DFT results

trigonal PaNpVO6 in #163 | r²SCAN+U | net spin moment 0.56 μB/atom
ScZrCoZn in P4mm | WC | net spin moment 0.16 μB/atom
orthorhombic Pb2Ga2S5 in #61 | r²SCAN+rVV10 | net spin moment 0.00 μB/atom
L10 IrMn, +5.4% shear strain between [110] and [001] | r²SCAN+SOC | net spin moment 0.01 μB/atom
triclinic K2BiTeS in #2 | r²SCAN+rVV10 | net spin moment 0.00 μB/atom
tetragonal K2V3O8 in #100 | r²SCAN+U | net spin moment 0.08 μB/atom
rhombohedral BiNi2GaO6 in #146, -1.2% biaxial strain in the (11-20) plane | PBEsol | net spin moment 0.19 μB/atom
rhombohedral MgMnF6 in #148 | r²SCAN+rVV10 (remark: the magnetic order is undecided) | net spin moment 0.38 μB/atom
monoclinic TiCl3 in #15 | OFR2 | net spin moment 0.25 μB/atom
cubic Fe2IrSi in #216 | r2SCAN | net spin moment 1.28 μB/atom
monoclinic K2Li2RhO4 in #12 | HSE06 | net spin moment 0.11 μB/atom
Co5CuTi6 in Cmmm, +1% biaxial strain in the (100) plane | PBEsol | net spin moment 0.23 μB/atom
SrV4O8 in C2/m | r²SCAN+U | net spin moment 0.46 μB/atom
cubic Ni21Pt2B6 in #225 | r2SCAN | net spin moment 0.11 μB/atom
monoclinic RhGeTe4 in #10 | r²SCAN+rVV10 | net spin moment 0.00 μB/atom
monoclinic Ba5Ni in #8 | r2SCAN | net spin moment 0.00 μB/atom